Simulation summary

Crystal  Symmetry  Theory  Net magnetic moment [μB per formula unit]
paramontroseite VO2  Pnma  HSE06  1.00